Simulation summary

When tetragonal TiNbCu2Ge4 (P4mm, tetragonal) is calculated with r2SCAN, the Ti-3d N(E_F) per eV per Ti atom is 0.54, the Nb-4d N(E_F) per eV per Nb atom is 0.41, the Cu-3d N(E_F) per eV per Cu atom is 0.049, the Ge-4s N(E_F) per eV per Ge atom is 0.007 and the Ge-4p N(E_F) per eV per Ge atom is 0.10.
We ran r2SCAN+U on monoclinic MgGa2V3O8 (C2/m, monoclinic) and found that its Ga-4s N(E_F) per eV per Ga atom is 0.001, its Ga-4p N(E_F) per eV per Ga atom is 0.002, its V-3d N(E_F) per eV per V atom is 0.11 and its O-2p N(E_F) per eV per O atom is 0.006.
We ran r2SCAN on rhombohedral Zr2TaMo3 (R-3m, rhombohedral) and found that its Zr-4d N(E_F) per eV per Zr atom is 0.55, its Ta-5d N(E_F) per eV per Ta atom is 0.66 and its Mo-4d N(E_F) per eV per Mo atom is 0.42.
When tetragonal PbFe2PaO8 (I-4m2, tetragonal) is calculated with r2SCAN+U, the Pb-6s N(E_F) per eV per Pb atom is 0.008, the Pb-6p N(E_F) per eV per Pb atom is 0.022, the Fe-3d N(E_F) per eV per Fe atom is 0.37, the Pa-6d N(E_F) per eV per Pa atom is 0.027, the Pa-5f N(E_F) per eV per Pa atom is 0.21 and the O-2p N(E_F) per eV per O atom is 0.40.